DFT results

Q: What does Meep, on r2SCAN give for LaZn₉Al₂ (space group I4₁/amd) (gap: HSE06, wavelength: 365, period: 100, width: 30, height: 150)?
A: The extinction ratio of the wire grid at 365 nm is 32.4 dB and the 365 nm transmittance as a wire-grid polarizer is 74 %.

Q: What does Meep, on r2SCAN with the gap of HSE06 give for UGeTe4 (space group Cmc21)?
A: The extinction ratio of the wire grid at 365 nm is 25.1 dB and the 365 nm transmittance as a wire-grid polarizer is 67 %.

Q: What does Meep, on r2SCAN+U with the gap of HSE06 give for Cu2V2O7 (space group Fdd2)?
A: The extinction ratio of the wire grid at 365 nm is 1.5 dB and the 365 nm transmittance as a wire-grid polarizer is 94 %.

Task: estimate the Meep, on r2SCAN+rVV10 with the gap of HSE06 result for Pb₂YAgTe₄ (space group Cmmm).
Answer: extinction ratio of the wire grid at 365 nm 33.1 dB and 365 nm transmittance as a wire-grid polarizer 66 %

Q: What does Meep, on r2SCAN give for La₂Al₃Th₂Si₃O₅ (space group R3̄m)?
A: The extinction ratio of the wire grid at 365 nm is 29.8 dB and the 365 nm transmittance as a wire-grid polarizer is 65 %.